Computed values

With a learned potential, quasi-harmonic to first order, at constant pressure, without any electrons' part, on a structure that the potential relaxed and DFT didn't, we obtain for Mg2Ge3O8 (C2/m) a C$_p$ at room temperature (MLIP) of 226 J/(mol K).
Calculations on CuAlTeS (Cc) with a learned potential, quasi-harmonic to first order, at constant pressure, on a structure that the potential relaxed and DFT didn't yield a C$_p$ at room temperature (MLIP) of 90.8 J/(mol K).
Calculations on Ba2MgIrO6 (Fm-3m) with a learned potential, quasi-harmonic to first order, at constant pressure, on a structure that the potential relaxed and DFT didn't yield a C$_p$ at room temperature (MLIP) of 203 J/(mol K).
Calculations on Zn$_3$CrN$_4$ (Pmn2$_1$) with PET-OMAD, quasi-harmonic to first order, at constant pressure, on a structure that the potential relaxed and DFT didn't yield a C$_p$ at room temperature (MLIP) of 149.6 J/(mol K).
Calculations on Ti4Fe3Ga (Im-3m) with a learned potential, quasi-harmonic to first order, at constant pressure, without any electrons' part, on a structure that the potential relaxed and DFT didn't yield a C$_p$ at room temperature (MLIP) of 184.8 J/(mol K).
Calculations on Y$_3$AlO$_6$ (Cmc2$_1$) with a learned potential, quasi-harmonic to first order, at constant pressure, on a structure that the potential relaxed and DFT didn't yield a C$_p$ at room temperature (MLIP) of 190 J/(mol K).
Calculations on Ga$_2$Si$_2$O$_7$ (C2/c) with a learned potential, quasi-harmonic to first order, at constant pressure, on a structure that the potential relaxed and DFT didn't yield a C$_p$ at room temperature (MLIP) of 177 J/(mol K).
Calculations on zircon (ZrSiO$_4$) with a learned potential, quasi-harmonic to first order, at constant pressure, without any electrons' part, on a structure that the potential relaxed and DFT didn't yield a C$_p$ at room temperature (MLIP) of 98.4 J/(mol K). Experimentally, it has a heat capacity of 98.4 J/(mol K) (zircon, 298 K).
With a learned potential, quasi-harmonic to first order, at constant pressure, without any electrons' part, on a structure that the potential relaxed and DFT didn't, we obtain for LaScO$_3$ (Pnma) a C$_p$ at room temperature (MLIP) of 101.0 J/(mol K).
With a learned potential, quasi-harmonic to first order, at constant pressure, without any electrons' part, on a structure that the potential relaxed and DFT didn't, we obtain for V$_3$Ni$_7$ (C2/m) a C$_p$ at room temperature (MLIP) of 233 J/(mol K).
With a learned potential, quasi-harmonic to first order, at constant pressure, without any electrons' part, on a structure that the potential relaxed and DFT didn't, we obtain for Hf$_4$Al$_3$ (P6/mmm) a C$_p$ at room temperature (MLIP) of 163.8 J/(mol K).
With a learned potential, quasi-harmonic to first order, at constant pressure, without any electrons' part, on a structure that the potential relaxed and DFT didn't, we obtain for Mo$_2$BP$_3$O$_{12}$ (P6$_3$/m) a C$_p$ at room temperature (MLIP) of 274 J/(mol K).
Calculations on chalcopyrite CuAlS2 (I-42d) with a learned potential, quasi-harmonic to first order, at constant pressure, without any electrons' part, on a structure that the potential relaxed and DFT didn't yield a C$_p$ at room temperature (MLIP) of 86.4 J/(mol K).
Calculations on AlSiCN (P3m1) with a learned potential, quasi-harmonic to first order, at constant pressure, without any electrons' part, on a structure that the potential relaxed and DFT didn't yield a C$_p$ at room temperature (MLIP) of 56.8 J/(mol K).
With a learned potential, quasi-harmonic to first order, at constant pressure, without any electrons' part, on a structure that the potential relaxed and DFT didn't, we obtain for Ga$_2$Te$_5$ (I4/m) a C$_p$ at room temperature (MLIP) of 170.1 J/(mol K).
With a learned potential, quasi-harmonic to first order, at constant pressure, without any electrons' part, on a structure that the potential relaxed and DFT didn't, we obtain for Ni$_3$B (Pnma) a C$_p$ at room temperature (MLIP) of 85.2 J/(mol K). Experimentally, it has a heat capacity of 89.6 J/(mol K) (298 K).